compound  symmetry  system  method  remark  result
Pb2BrCl3  P3m1  -  r2SCAN+rVV10  -  energy above hull 91 meV/atom; cohesive energy 3.22 eV/atom; density 5.26 g/cm³; formation energy with spin-orbit coupling -1.177 eV/atom
BaRh2Ga2  I4/mmm  -  r2SCAN meta-GGA  -  mean Bader charge (Ba) 1.29 e; mean Bader charge (Rh) -0.74 e; mean Bader charge (Ga) 0.10 e
CaAcGaO4  I4mm  at the lattice parameters of SrAcGaO4  DFT (PBEsol)  -  lowest optical phonon at the zone centre (negative if imaginary) 30.49 cm⁻¹; mean electronic relative permittivity 4.482; long-wavelength refractive index (mean over directions) 2.117; birefringence (extraordinary less ordinary index) 0.011
CaRuCuSi2  I-4m2  -  PET-OMat-S (machine-learned potential)  -  elastic constant C44 67.46 GPa; Poisson's ratio (Hill average) 0.277; longitudinal speed of sound in a polycrystal 5.820 km/s; transverse speed of sound in a polycrystal 3.232 km/s; elastic Debye temperature 420.6 K
Sc3SiN  P4/mbm  -  DFT (PBEsol)  -  density of states within about 0.4 eV of the Fermi level 0.664 states/eV per atom; shear modulus (Hill average) 77.97 GPa; Young's modulus (Hill average) 194.0 GPa; elastic constant C11 233.5 GPa; elastic constant C12 76.56 GPa; elastic constant C13 74.93 GPa
Na6TlF12  R-3  -  r2SCAN meta-GGA  -  electron density of states mass 2.1 m_e; effective density of conduction states at 300 K 7.4e+19 per cm³; distance to the next conduction band of its spin 0.33 eV; distance to the conduction bottom of the other spin 3.48 eV; hole mass 6.3 m_e; hole density of states mass 13 m_e
Sn3PbO8  Pm  (001) plane strained biaxially by -2%  SCAN+rVV10  -  median energy of the optical transitions 7.818 eV
amorphous Sb59Se41  -  -  r2SCAN with HSE06's shift  a learned potential made the glass  refractive index at 1550 nm 4.392
Sr8InGa2  Imm2  -  r2SCAN meta-GGA  -  mean Bader basin volume (Sr) 27.9 Å³; mean Bader basin volume (In) 70.9 Å³; mean Bader basin volume (Ga) 68.8 Å³
Fe2Pd3Pt3  R-3m  -  r2SCAN meta-GGA  -  largest atomic moment 3.56 μB; magnetisation 0.93 T; size of the spin polarisation at Fermi level 32 %; lead of parallel spins over the best other order 24 meV per magnetic atom
Nb2BN  Cmcm  -  r2SCAN meta-GGA  -  highest mode slope 3.4 cm-1/GPa; highest mode Gruneisen parameter 1.41; least Gruneisen parameter of modes from 50 cm-1 1.0; bulk modulus 298 GPa
ErCoO3  Pnma  -  r2SCAN+U  -  bulk over shear modulus 1.98; longitudinal sound speed 6.50 km/s; transverse sound speed 3.57 km/s; mean sound speed 3.98 km/s; Debye temperature 549 K; minimum lattice thermal conductivity 1.6 W/(m K)